zirconium vanadium iodide (ZrVI6) (space group P-31m) by HSE06+D3(BJ) (remark: other calculations of this phase find no net moment) -> net moment 3.00 μB/formula unit
post-perovskite NaIrO3 by r²SCAN -> magnetic moment 0.00 μB per formula unit
Ta2CN (space group P63/mmc) by r²SCAN -> net moment per formula unit 0.00 μB
intermetallic SrAu3Ga4 (space group P4/mmm) by r²SCAN -> net magnetic moment 0.00 μB/formula unit
cesium aluminum telluride (CsAlTe2) (space group I-42d) by HSE -> total magnetic moment 0.00 μB per formula unit
V2O2F (space group C2/c) by r²SCAN -> net moment per formula unit 0.00 μB
zirconium tantalum selenide (ZrTaSe4) (space group P2/m) by r2SCAN+rVV10 -> total magnetic moment per formula unit 0.00 μB
NiO2 (nickel(IV) oxide) (space group Pnnm) by r2SCAN+U -> magnetic moment per formula unit 0.00 μB
intermetallic Ta3CrFe3Ni9 (space group P-6m2) by GGA-PBE -> magnetic moment 0.30 μB per formula unit
MgBe15Ge16P32 (space group P-4) by HSE -> magnetic moment per formula unit 0.00 μB
intermetallic PtPdNi4 (space group F-43m) by WC (remark: doubtful) -> magnetic moment per formula unit 3.02 μB
DyPtSb (space group F-43m) by WC (remark: other calculations of this phase find no net moment) -> net magnetic moment 5.02 μB/formula unit
intermetallic Fe4Pt5Ni7 (space group P-4m2) by LDA (remark: another spin order may be lower) -> total magnetic moment 18.27 μB per formula unit
Mn2P2S3Se3 (space group Cm) by rSCAN -> magnetic moment 0.00 μB per formula unit
PuO2(NO3) (space group Imm2) by r2SCAN+rVV10 -> net magnetic moment 0.00 μB/formula unit
orthorhombic Au2Pb by r²SCAN -> net magnetic moment 0.00 μB/formula unit
Ra2VSi2O8 (space group P4bm) by r2SCAN+U -> total spin moment 0.00 μB/formula unit
CsMnBr3 (space group P63/mmc) by r2SCAN0 (remark: in its own antiferromagnetic order) -> net magnetic moment 0.00 μB per formula unit
strontium calcium germanide (Sr3Ca2Ge3) (space group I4cm) by r²SCAN -> total spin moment per formula unit 0.00 μB
MnBr2 (manganous bromide) (space group C2/m) by r2SCAN+D3(BJ) -> magnetic moment 0.00 μB/formula unit
ZnGa2S4 (zinc gallium sulfide) (space group P-42m) by GGA-PBEsol -> total spin moment 0.00 μB per formula unit
Cu2SeS3 (space group P21) by r2SCAN+rVV10 -> magnetic moment 0.00 μB per formula unit
lanthanum nitride (LaN2) (space group I4/mmm) by r²SCAN -> total magnetic moment 0.00 μB per formula unit
L12 CrNi3 (space group Pm-3m) by optB88-vdW+SOC -> total magnetic moment 2.19 μB per formula unit